r2SCAN meta-GGA predicts that monoclinic La2NiCu2 (space group No. 12) has an electric field gradient Vzz at Ni of -5.73 ×10²¹ V/m², an asymmetry parameter of the electric field gradient at Ni of 0.88, a Ni quadrupolar coupling constant CQ (absolute value) of 22.5 MHz and a highest-frequency Ni NQR line of 12.6 MHz. GGA-PBEsol gives tetragonal NbRuPt2 (space group No. 123) a lattice parameter a of 3.846 Å and a lattice parameter c of 4.029 Å. SevenNet-l3i5 (machine-learned potential) predicts that Hf2FeIr3 (space group Cmmm) (+1.5% uniaxial strain along [001], other dimensions held) has a strain energy Es of 3.989 meV/atom and a tension-positive uniaxial stress of 5.239 GPa. r2SCAN+rVV10 with HSE06 band edges predicts that an iron-for-tin substitution (Fe_{Sn}) in 2H-SnS2 (space group No. 164) (remark: further charges may be stable) has a N_unpaired (q = +4) of 2, a N_unpaired (q = 0) of 2 and a N_unpaired (q = -1) of 1. HSE06 hybrid DFT predicts that orthorhombic CuGaSiSe4 (space group No. 40) (remark: doubtful: it includes the strain energy of another functional's geometry) has a total energy with respect to the I-4-ordered phase of 54.42 meV/atom. r2SCAN meta-GGA predicts that rhombohedral Ca2La2Rh3 (space group No. 166) has a La 5d orbital occupancy per atom of 2.3, a centroid of the occupied La 5d PDOS (EF = 0) of -2.28 eV, a La 4f orbital occupancy per atom of 0.2, a centroid of the occupied La 4f PDOS (EF = 0) of -1.82 eV, a Rh 4d orbital occupancy per atom of 8.5 and a centroid of the occupied Rh 4d PDOS (EF = 0) of -2.04 eV. the study of adsorption in HSE06+D4 (starting from r2SCAN's structures) predicts that the (112) surface of Pd4S (space group P-421c) has a H adsorption energy (HSE06+D4) of -0.77 eV. r2SCAN meta-GGA gives rhombohedral BiNb3(PO4)6 (space group No. 146) an elastic tensor component C15 of 1.4 GPa. r2SCAN meta-GGA predicts that tetragonal Na5Ho4Si4O16F (space group No. 82) has an elastic tensor component C16 of -7.8 GPa. r2SCAN+rVV10 gives antiperovskite Nd3SnN a D(EF) of 0.57 per eV per atom. r2SCAN meta-GGA gives tetragonal LaAgNb2O7 (space group No. 119) a G of 30.4 GPa, a modulus of elasticity of 83.4 GPa, a Poisson coefficient of 0.37, a volumetric mass density of 5.58 g/cm3, a bulk modulus of 104 GPa and a universal elastic anisotropy index of 11. GGA-PBEsol predicts that hexagonal Ti2GaB2 (space group No. 187) has a G of 137 GPa and a modulus of elasticity of 324 GPa. r2SCAN meta-GGA gives CaPd6Sb4 (space group P-6m2) a spectral width of the indefinite-permittivity range of 0.00 eV and a mean imaginary dielectric constant ε₂ due to interband transitions at wavelengths of 800 to 2500 nm of 43. r2SCAN meta-GGA predicts that orthorhombic Ti3Rh (space group No. 71) has an incompressibility of 152 GPa. r2SCAN meta-GGA predicts that tetragonal Hf3TiZn2 (space group No. 99) has a D(EF) of 0.76 per eV per atom. r2SCAN meta-GGA gives orthorhombic YScGaGe (space group No. 38) an electric field gradient Vzz at Y of -2.86 ×10²¹ V/m², an asymmetry parameter of the electric field gradient at Y of 0.57, an electric field gradient Vzz at Sc of -1.06 ×10²¹ V/m², an asymmetry parameter of the electric field gradient at Sc of 0.14, a Sc quadrupolar coupling constant CQ (absolute value) of 5.63 MHz and a highest-frequency Sc NQR line of 1.21 MHz. r2SCAN+rVV10 gives matlockite-type CaHCl a magnetization M of 0.0 μ_B/atom. PET-OMat-S (machine-learned potential) predicts that cubic HfZrMn4 (space group No. 216) (+1% uniaxial strain parallel to [110]) has a lowest ω_opt(Γ) (< 0 if imaginary) of 132.2 cm⁻¹. r2SCAN+rVV10 predicts that a neutral Te vacancy in PbCdTe2 (space group R-3m) has a net moment change per monovacancy (ΔM_vac) of 0.00 μB. r2SCAN meta-GGA predicts that orthorhombic RbBa2SbO5 (space group No. 71) has a mh* along a of 2.3 m0, a b-axis hole mass mh,b of 3.9 m0 and a hole effective mass along the c axis of 4.9 m0. r2SCAN+D3(BJ) gives a freestanding sheet of triclinic LiInI4O12 (space group No. 2) (1-layer) a cleavage energy of 0.6 J/m2. r2SCAN meta-GGA gives tetragonal Y2MgAu4Al3 (space group No. 115) a D(EF) of 0.49 per eV per atom. r2SCAN + SOC predicts that K2Cr2O7 (space group P-1) has a valence-band spin splitting Δv of 0.00 meV, a valence-band spin-splitting coefficient α of 0.00 eV Å, a CB spin splitting of 0.00 meV and a CB spin-splitting coefficient α of 0.00 eV Å. r2SCAN+rVV10 gives monoclinic C12H20N2OSi (space group No. 4) a C 2p orbital occupancy per atom of 3.0, a C 2p-band center vs. VBM (occupied states) of -4.33 eV, an O 2p orbital occupancy per atom of 4.8 and an O 2p-band center vs. VBM (occupied states) of -3.58 eV. PET-MAD-S 1.6 (machine-learned potential) gives Ni2CuSn (space group I4/mmm) (-2% biaxial strain in the (001) plane) a lowest ω_opt(Γ) (< 0 if imaginary) of 137.7 cm⁻¹. PBEsol+DMFT predicts that a sheet of TiMnSe4 (space group C2/m) (1 layer) has a maximum PM-phase persistent d-shell moment of 3.097 μB and a maximum instantaneous local moment of a d shell of 3.340 μB. HSE06 + SOC gives electrons as charge carriers in monoclinic Nb2O3 (space group No. 15) an absolute Seebeck coefficient S(T = 600 K) at doping level N = 1e+18 cm⁻³ of -2 μV/K, an absolute Seebeck coefficient S(T = 600 K) at doping level N = 1e+19 cm⁻³ of -2 μV/K, an absolute Seebeck coefficient S(T = 600 K) at doping level N = 1e+20 cm⁻³ of -2 μV/K and an absolute Seebeck coefficient S(T = 600 K) at doping level N = 1e+21 cm⁻³ of -9 μV/K. SOGGA11 gives orthorhombic Fe6InPb5 (space group No. 44) a formation enthalpy of 0.1 eV/atom. r2SCAN meta-GGA predicts that triclinic RbPtF6 (space group No. 2) has an atomic volume of 16 A^3/atom. r2SCAN with HSE06 band edges gives an interstitial nickel atom (Ni_{i}) in rhombohedral Pb2ZrTiO6 (space group No. 160) (under the most favorable growth conditions for the defect) (remark: further charges may be stable) a defect formation energy at the valence band maximum (q = +4) of -4.51 eV, a defect formation energy at the valence band maximum (q = +3) of -4.02 eV, a defect formation energy at the valence band maximum (q = +2) of -2.89 eV, a defect formation energy at the valence band maximum (q = +1) of -0.74 eV and a defect formation energy at the valence band maximum (q = 0) of 2.41 eV. MACE-MPA-0 (machine-learned potential) gives tetragonal Ba2GaNbO6 (space group No. 123) (-2.4% uniaxial strain parallel to [100]) a lowest ω_opt(Γ) (< 0 if imaginary) of -120.5 cm⁻¹. GGA-PBEsol predicts that Pb2Hg2ZnTe5 (space group I-4m2) has a volumetric mass density of 6.733 g/cm3, a nearest-neighbor distance averaged over all atoms of 2.836 Å, a lattice parameter a of 4.623 Å, a lattice parameter c of 35.06 Å and an average distance from the Pb site to its 4 nearest neighbors of 3.111 Å.